Calculated properties

cubic Pd$_3$PtIn$_4$ [No. 229]; r2SCAN-L; unit-cell volume 285.9 Å³; number of formula units Z 2
Y3Au2Zn9 [Immm]; r²SCAN; unit-cell volume (28 atoms) 497.8 Å³
rhombohedral Zr$_3$VFe$_8$ [No. 160]; r²SCAN; unit-cell volume (hexagonal axes) 518.0 Å³; number of formula units Z 3
rhombohedral FeRe$_2$O$_8$ [No. 148]; r2SCAN+U; unit-cell volume (hexagonal axes, Z = 18) 5524 Å³
monoclinic K$_2$NaBP$_2$ [No. 12]; r²SCAN; unit-cell volume 647.5 Å³; number of atoms in the cell 24
Sc2O3 [R3m]; GGA-PBEsol; unit-cell volume (hexagonal axes, 15 atoms) 180.4 Å³; volume per atom 12.03 Å³
ScCuAu4 [P4/mmm]; r²SCAN; unit-cell volume (6 atoms) 102.9 Å³
antiperovskite Mn3SnN [Pm-3m]; r²SCAN; unit-cell volume 69.40 Å³; number of formula units Z 1; volume per atom 13.88 Å³
rhombohedral NiHfO$_3$ [No. 148]; GGA-PBE; unit-cell volume (hexagonal axes) 345.6 Å³; number of atoms in the cell 30
Li3Ce3PaSe8 [R-3m]; r2SCAN+rVV10; unit-cell volume (hexagonal axes) 1196 Å³; number of formula units Z 3; volume per atom 26.57 Å³
rhombohedral PdPt$_2$Te$_3$Se$_3$ [No. 146]; optB88-vdW; unit-cell volume (hexagonal axes) 647.6 Å³; number of formula units Z 3; volume per atom 23.99 Å³
monoclinic KMnCl$_4$ [No. 15]; r2SCAN+U+rVV10; unit-cell volume 685.0 Å³; number of atoms in the cell 24; volume per atom 28.54 Å³
monoclinic SnCO$_4$ [No. 3]; GGA-PBEsol; unit-cell volume 191.6 Å³; number of formula units Z 3
orthorhombic AlB$_2$P$_3$ [No. 63]; rev-vdW-DF2; unit-cell volume 429.1 Å³; number of atoms in the cell 24
ScHf2O6 [P-62m]; GGA-PBEsol; unit-cell volume 86.67 Å³; number of atoms in the cell 9
PdRu6 [C2/m]; HSE; unit-cell volume (Z = 2) 188.7 Å³
cubic ScMg$_3$ [No. 225]; r²SCAN; unit-cell volume (Z = 4) 359.0 Å³
trigonal Hf$_3$Sn$_2$Se$_7$Te$_3$ [No. 156]; r2SCAN+D3(BJ); unit-cell volume 410.0 Å³; number of atoms in the cell 15; volume per atom 27.34 Å³
Nb4CN4 [I4/m]; GGA-PBEsol; unit-cell volume 203.4 Å³; number of formula units Z 2; volume per atom 11.30 Å³
cubic VIrSi [No. 216]; WC; unit-cell volume 185.4 Å³; number of formula units Z 4
HfZr3Pd4Ge4 [Pm]; GGA-PBEsol; unit-cell volume 199.9 Å³; number of formula units Z 1
rutile MgF$_2$; PET-OMat-S (machine-learned potential); unit-cell volume 68.16 Å³; number of formula units Z 2
triclinic Sr$_8$Zn$_4$Ta$_3$SbO$_{20}$F$_4$ [No. 1]; r2SCAN+rVV10; unit-cell volume (Z = 1) 516.0 Å³; volume per atom 12.90 Å³
monoclinic MnPt$_5$ [No. 12]; r²SCAN (remark: not the ground state); unit-cell volume (12 atoms) 181.8 Å³
monoclinic Rb$_2$LaYO$_4$ [No. 10]; HSE; unit-cell volume 147.1 Å³; number of formula units Z 1
tetragonal Cd$_2$SnPbSb$_4$ [No. 82]; MACE-MPA-0 (machine-learned potential); unit-cell volume (Z = 2) 584.5 Å³
α-Na$_2$Si$_2$O$_5$; r²SCAN; unit-cell volume 492.1 Å³; number of formula units Z 4
monoclinic TiSi$_2$O$_6$ [No. 5]; GGA-PBEsol; unit-cell volume (Z = 2) 265.6 Å³; volume per atom 14.76 Å³
orthorhombic WAu$_5$ [No. 65]; HSE; unit-cell volume 205.8 Å³; number of formula units Z 2
orthorhombic ZrCuAl [No. 74]; PET-MAD-S 1.6 (machine-learned potential); unit-cell volume 192.9 Å³; number of atoms in the cell 12; volume per atom 16.07 Å³
monoclinic BaIn$_3$Sn$_2$ [No. 12]; r²SCAN; unit-cell volume (24 atoms) 747.1 Å³
YC2 [I4/mmm]; GGA-PBEsol; unit-cell volume (Z = 2) 63.93 Å³